Calculated properties

Task: estimate the r2SCAN result for Ir5La8Pd in I-4.
Answer: computed band gap with SOC 0.00 eV

Q: What does r2SCAN give for CCo4O in Fdd2?
A: The magnetization M is 1.00 μB per atom.

Task: estimate the r2SCAN+SOC result for B6Rh8Sr3 in Fmmm (remark: The undoped crystal's own electrons and holes change the coefficient by 10 μV/K or more up to 10²¹ per cm³ at 300 K, up to 10²¹ at 600 K and up to 10²¹ at 900 K, and the second set's often at heavier doping and lower temperature too. Those values, of which some even have their sign reversed, hang on the overlap, and on giving electrons and holes the same relaxation time. r2SCAN can close a real gap. HSE06 gives these bands no gap).
Answer: relaxation-time-normalized electrical conductivity of the undoped crystal parallel to the c axis at room temperature 200 ×10¹⁸ per Ω m s, relaxation-time-normalized electrical conductivity of the undoped crystal parallel to the c axis at 600 K 180 ×10¹⁸ per Ω m s and relaxation-time-normalized electrical conductivity of the undoped crystal parallel to the c axis at 900 K 170 ×10¹⁸ per Ω m s

Q: What does HSE12 give for BaGe2Mg4Si in P4/mmm?
A: The lowest ω_opt(Γ) (< 0 if imaginary) is 78.27 cm-1.

Task: estimate the LDA result for Br3ClGe2Sc4 in Cm (remark: doubtful: it includes the strain energy of another functional's geometry).
Answer: formation enthalpy -1.60 eV per atom

Task: estimate the r2SCAN+U shifted to the HSE06 gap result for MnSeO3 in P21/c.
Answer: refractive index n (λ → ∞) 1.87, clamped-ion dielectric permittivity ε(∞) 3.48, index of refraction at 589 nm 1.90, double refraction at long wavelengths 0.057, Δn(589 nm) 0.065 and V-number 31

Task: estimate the r2SCAN result for CoNi2Si in P2_1/m.
Answer: zz component of the Co electric-field-gradient tensor in its principal axis system 2.71 ×10²¹ V/m², quadrupole asymmetry parameter for cobalt 0.23, magnitude of the Co quadrupole coupling constant 27.5 MHz, max. NQR freq. (Co) 5.86 MHz, zz component of the Si electric-field-gradient tensor in its principal axis system 2.70 ×10²¹ V/m² and quadrupole asymmetry parameter for silicon 0.96

Q: What does r2SCAN give for AuPt2Zr in I4/mmm?
A: The 4d orbital population per Zr atom (occupied states) is 3.0, the centre of gravity of the occupied Zr 4d states with respect to the Fermi energy is -3.44 eV, the 5d orbital population per Pt atom (occupied states) is 9.0, the centre of gravity of the occupied Pt 5d states with respect to the Fermi energy is -3.51 eV, the 5d orbital population per Au atom (occupied states) is 9.6 and the centre of gravity of the occupied Au 5d states with respect to the Fermi energy is -5.24 eV.

Q: What does PET-OMat-S (machine-learned potential) give for LaSr in P-6m2?
A: The atomic volume is 44.4 Å³/atom.

Q: What does r2SCAN+rVV10 give for C16H20Cu2MgN2O22 in P-1?
A: The electron DOS effective mass is 23 m_0, the CB effective density of states at room temperature is 2.8e+21 cm⁻³, the splitting between the lowest CB and the next like-spin CB is 0.60 eV, the hole effective mass m_p* is 17 m_0, the hole DOS mass m_dh is 9.1 m_0 and the effective density of states in the valence band at room temperature is 6.9e+20 cm⁻³.

Task: estimate the r2SCAN result for BiS2 in C2/m (carriers: holes, per-atom: 0.1).
Answer: r2SCAN superconducting transition temperature at a doping of 0.1 holes per atom 6.2 K, anisotropic T_c at a doping of 0.1 holes per atom (r2SCAN) 6.6 K, r2SCAN λ_ep at a hole doping of 0.1 h⁺/atom 0.94 and ω_log (r2SCAN, 0.1 holes/atom) 8.7 meV

Task: estimate the r2SCAN result for AgPd2Te2 in C2/m.
Answer: zz component of the Te electric-field-gradient tensor in its principal axis system 7.17 ×10²¹ V/m² and quadrupole asymmetry parameter for tellurium 0.02